First-principles data

We ran r2SCAN+rVV10 on monoclinic La<sub>6</sub>RuSe<sub>5</sub> [C2/m, no. 12] and found that its energy above hull is 10 meV/atom, its cohesive energy is 5.72 eV/atom, its states at Fermi level is 0.76 per eV per atom, its unenhanced Sommerfeld coefficient is 21.5 mJ/(mol K²) and its density is 6.50 g/cm³.
We ran DFT-r2SCAN on hexagonal Hf<sub>3</sub>Ir<sub>2</sub>Sn<sub>3</sub> [P-62m, no. 189] and found that its energy above hull is 77 meV/atom, its cohesive energy is 6.01 eV/atom, its states at Fermi level is 0.48 per eV per atom, its unenhanced Sommerfeld coefficient is 9.12 mJ/(mol K²), its density is 13.37 g/cm³ and its formation energy with spin-orbit coupling is -0.615 eV/atom.
When hexagonal Mg<sub>4</sub>Rh<sub>2</sub>AlSi [P-6m2, no. 187] is calculated with DFT-r2SCAN, the energy above hull is 46 meV/atom, the cohesive energy is 3.79 eV/atom, the states at Fermi level is 0.34 per eV per atom, the unenhanced Sommerfeld coefficient is 6.48 mJ/(mol K²) and the density is 4.33 g/cm³.
We ran DFT-r2SCAN on tetragonal Pd<sub>6</sub>CuGa<sub>2</sub> [P4<sub>2</sub>/mnm, no. 136] and found that its energy above hull is 11 meV/atom, its cohesive energy is 4.27 eV/atom, its states at Fermi level is 0.40 per eV per atom, its unenhanced Sommerfeld coefficient is 8.37 mJ/(mol K²) and its density is 10.9 g/cm³.
We ran r2SCAN+rVV10 on Sr12As5N2 [C2/m] and found that its energy above hull is 74 meV/atom, its cohesive energy is 3.61 eV/atom, its states at Fermi level is 0.22 per eV per atom, its unenhanced Sommerfeld coefficient is 9.7 mJ/(mol K²) and its density is 3.89 g/cm³.
When cubic SrLaPt<sub>4</sub> [F-43m, no. 216] is calculated with DFT-r2SCAN, the energy above hull is 0.0 meV/atom, the cohesive energy is 5.80 eV/atom, the states at Fermi level is 0.75 per eV per atom, the unenhanced Sommerfeld coefficient is 10.62 mJ/(mol K²), the density is 14 g/cm³ and the formation energy with spin-orbit coupling is -1.027 eV/atom.
We ran DFT-r2SCAN on tetragonal Ba<sub>4</sub>AgIn [P4/mmm, no. 123] and found that its energy above hull is 38 meV/atom, its cohesive energy is 2.52 eV/atom, its states at Fermi level is 0.76 per eV per atom, its unenhanced Sommerfeld coefficient is 10.74 mJ/(mol K²) and its density is 4.59 g/cm³.
When Ni11In5 [P2/m] is calculated with DFT-r2SCAN, the energy above hull is 98 meV/atom, the cohesive energy is 3.99 eV/atom, the states at Fermi level is 0.62 per eV per atom, the unenhanced Sommerfeld coefficient is 23.4 mJ/(mol K²) and the density is 9.54 g/cm³.